{"formula": "YGe3(010)/boron arsenide (110), fit 3", "xc": "r²SCAN+rVV10", "remark": "this method failed a lab check: work of separation", "work of separation [J/m²]": 1.88}
{"formula": "CsKCd2BiSb", "sg": "P3m1, No. 156", "xc": "r²SCAN+rVV10", "permittivity at 633 nm (ε1)": 13, "permittivity at 633 nm (ε2)": 7.5}